Calculated properties

According to r2SCAN meta-GGA, CrNi2Pd (P4/mmm) has a net spin moment of 0.2 μB per atom.
At the r2SCAN meta-GGA level, H1 Mg1 Pu1 Sn1 (P4/nmm) shows a net spin moment of 0.0 μB per atom.
At the HSE06 hybrid DFT level, Mg1 Ni9 Y2 (R3m) shows a net spin moment of 0.3 μB per atom.
At the r2SCAN meta-GGA level, Ag1 Cl6 Li1 Ru1 (P-31c) shows a net spin moment of 0.0 μB per atom.
At the r²SCAN+rVV10 level, Cl6 Pb1 Tc1 (C2/m) shows a net spin moment of 0.0 μB per atom.
At the r2SCAN meta-GGA level, La11 Mg9 Ni4 (Cmmm) shows a net spin moment of 0.0 μB per atom.
According to r2SCAN meta-GGA, Hf2 Se1 (P-3m1) has a net spin moment of 0.0 μB per atom.
According to r²SCAN+rVV10, As4 Ge2 Mg1 Zn1 (Pc) has a net spin moment of 0.0 μB per atom.
According to r2SCAN meta-GGA, Ba1 Bi7 O1 (P-3m1) has a net spin moment of 0.0 μB per atom.
At the r²SCAN+U level, Bi5 Fe2 O12 (C2/m) shows a net spin moment of 0.0 μB per atom.
At the HSE06+D3 level, Ba3Cr2O8 (R-3m) (remark: in its own antiferromagnetic order) shows a net spin moment of 0.0 μB per atom.
According to r²SCAN+U, Na3NiSn3O8 (R-3m) has a net spin moment of 0.0 μB per atom.
At the r2SCAN meta-GGA level, Ag1 F6 Pd1 Rh1 (P42nm) shows a net spin moment of 0.0 μB per atom.
At the r2SCAN meta-GGA level, Ba1 Mg2 Pd1 Zn1 (P4/mmm) shows a net spin moment of 0.1 μB per atom.
At the r²SCAN+rVV10 level, Ir1 Mo1 O5 (P21/c) shows a net spin moment of 0.0 μB per atom.
At the r2SCAN meta-GGA level, FeIr2 (P-3m1) shows a net spin moment of 0.0 μB per atom.
At the r²SCAN+U+rVV10 level, Cr1 O6 Sn2 (P-31m) shows a net spin moment of 0.2 μB per atom.
At the r2SCAN meta-GGA level, Ba1 Cr2 O8 Pd1 (P-3) shows a net spin moment of 0.2 μB per atom.
According to r²SCAN+rVV10, Ag2 Co3 Cu3 (P3m1) has a net spin moment of 0.7 μB per atom.
According to r2SCAN meta-GGA, Al13 Mn4 Si4 (F-43m) has a net spin moment of 0.1 μB per atom.
According to r2SCAN meta-GGA, Bi1 La1 Y1 (P4/nmm) has a net spin moment of 0.0 μB per atom.
According to r2SCAN meta-GGA, Fe1 Ru1 (P-6m2) has a net spin moment of 0.0 μB per atom.
At the DFT-LDA level, Mn2Pd3Al (P4mm) (spins ferromagnetic) shows a net spin moment of 1.3 μB per atom.
At the r²SCAN+U level, Gd1 Na1 Ni12 O32 Zn6 (Cm) (remark: the magnetic order is undecided) shows a net spin moment of 0.1 μB per atom.